Calculated properties

crystal  space group  theory  D(EF) [per eV per atom]
MgNb2Pd9  P4/mmm  r²SCAN  0.23
Co1 Ni1 Zn2  I4/mmm  r²SCAN  0.39
HoAl3  R-3m  r²SCAN  0.29
Co1 Nb1 Pt2  Pmmn  r²SCAN  0.44